Simulation summary

compound & symmetry & case & method & remark & result \\
\hline
C2H7CoO8P & P2_1/c, No. 14 & - & r2SCAN+U+rVV10 & - & ⟨V_Bader⟩(Co) 9.3 Å3; ⟨V_Bader⟩(H) 2.1 Å3; ⟨V_Bader⟩(C) 6.2 Å3; ⟨V_Bader⟩(P) 3.5 Å3; ⟨V_Bader⟩(O) 14.7 Å3 \\
Hf3Ti3GaSb2 & P-62m, No. 189 & - & DFT-r2SCAN & - & stiffness matrix element C11 224 GPa; stiffness matrix element C12 85.0 GPa; stiffness matrix element C13 90.8 GPa; stiffness matrix element C33 180 GPa; stiffness matrix element C44 83.7 GPa \\
Ca2Rh5AlB2 & P4/mbm, No. 127 & - & DFT-r2SCAN & - & calcium 3d density of states at the Fermi energy per eV per calcium atom 0.13; rhodium 4d density of states at the Fermi energy per eV per rhodium atom 0.32; aluminum 3p density of states at the Fermi energy per eV per aluminum atom 0.27; boron 2p density of states at the Fermi energy per eV per boron atom 0.20 \\
LaAu2Cd2 & I4/mmm & on the lattice of LaAu2Ag2 & DFT-r2SCAN & - & density of states within about 0.2 eV of the Fermi energy 0.435 states/eV per atom; Drude plasma energy ħω_p averaged over directions 5.864 eV; basal-plane Drude plasma energy ħω_p 6.247 eV; c-axis unscreened plasma energy 5.011 eV; bulk resistivity × MFP, directional mean 12.13 10⁻¹⁶ Ω m²; basal-plane ρλ 11.01 10⁻¹⁶ Ω m² \\
NaCaGdF6 & P3, No. 143 & - & DFT-r2SCAN & - & electric field gradient (EFG) V_zz at sodium nuclei 1.45 ×10²¹ V/m²; EFG asymmetry (Na) 0.00; absolute value of the nuclear quadrupole coupling constant of sodium 3.65 MHz; highest NQR transition frequency for Na 1.83 MHz; electric field gradient (EFG) V_zz at calcium nuclei -0.43 ×10²¹ V/m²; EFG asymmetry (Ca) 0.00 \\
Zr9VO20 & P1, No. 1 & - & r2SCAN+U & - & V/N 11.6 Å³ per atom \\
Ag6PtF12 & R-3, No. 148 & - & DFT-r2SCAN & - & E_form -1.36 eV per atom \\
C28H20N4O10 & P-1, No. 2 & - & r2SCAN+rVV10 & - & hole mass m_h at 6° off the b-axis 9.6 m_e; hole effective mass at 21° from the c* axis 26 m_e \\
Ca3Cu2Ga4 & C2/m, No. 12 & - & DFT-r2SCAN & - & E_form -0.44 eV per atom \\
rhombohedral BaBiO3 & R-3 & - & DFT-r2SCAN & doubtful: two programs disagree under PBEsol & distance from barium to the closest atom in its first coordination shell 2.728 Å; maximum first-shell bond length around barium 2.728 Å \\
TiNbNiAu & P4mm, No. 99 & - & DFT-r2SCAN & - & average Bader charge of Ti 1.25 e; average Bader charge of Nb 0.40 e; average Bader charge of Ni -0.52 e; average Bader charge of Au -1.12 e \\
Rb2K3PuO6 & C2/m, No. 12 & - & DFT-r2SCAN & - & distance to the convex hull 11 meV per atom; E_coh 4.11 eV per atom; mass density 4.55 g/cc; spin-orbit-corrected formation energy per atom -2.131 eV per atom \\
TiVCo2Bi2 & P-4m2, No. 115 & - & PET-OMat-S (machine-learned potential) & - & bulk elastic modulus 122 GPa \\
Sr2Au2ZnSi5 & Amm2, No. 38 & - & DFT-PBEsol & - & density of states within about 0.2 eV of the Fermi energy 0.364 states/eV per atom \\
K2TeI2Br2 & Pmmn & - & DFT-PBEsol & - & E_form -1.14 eV per atom \\
K2ZrGe2O7 & C2/c & at 300 K & DFT-r2SCAN & - & cubic anharmonic force as a percentage of the harmonic force at classical thermal displacements 16; percentage contribution of four-phonon processes to the scattering of heat-carrying phonons 21; tunnelling contribution as a percentage of thermal conductivity 26 \\